DFT results

Q: What does r²SCAN+rVV10 give for ReOs₃Si₃As (#146)?
A: The cell volume (hexagonal axes, 24 atoms) is 335.5 Å³.

Q: What does r²SCAN give for Ga₂Al₄O₉ (#165)?
A: The cell volume (Z = 2) is 266.1 Å³ and the volume per atom is 8.870 Å³.

Q: What does HSE give for SnIr₃O₈ (#71)?
A: The volume of the conventional unit cell is 260.8 Å³, the number of atoms in the cell is 24 and the volume per atom is 10.87 Å³.

Task: estimate the SCAN result for rock-salt CaS (Fm-3m).
Answer: unit-cell volume 183.5 Å³, number of formula units Z 4 and volume per atom 22.94 Å³

Q: What does HSE give for NdZnAsO (P4/nmm)?
A: The cell volume (Z = 2) is 148.4 Å³.

Q: What does GGA-PBEsol give for HfTiN₂ (#160)?
A: The unit cell volume (hexagonal axes) is 157.1 Å³ and the number of formula units Z is 3.

Q: What does r²SCAN give for La₂CuSiN (#11)?
A: The cell volume V is 211.0 Å³ and the number of atoms in the cell is 10.

Task: estimate the GGA-PBEsol result for Sr₂ZrHfO₆ (#25).
Answer: volume of the conventional unit cell (10 atoms) 140.2 Å³